Computed values

r2SCAN meta-GGA predicts that La2Sc2As2O (I4/mmm) has an Im ε_inter at ħω = 0.5 eV of 42, an Im ε_inter at ħω = 0.75 eV of 22, an Im ε_inter at ħω = 1 eV of 25, an Im ε_inter at ħω = 1.25 eV of 19, an Im ε_inter at ħω = 1.5 eV of 12 and an Im ε_inter at ħω = 2 eV of 5.8.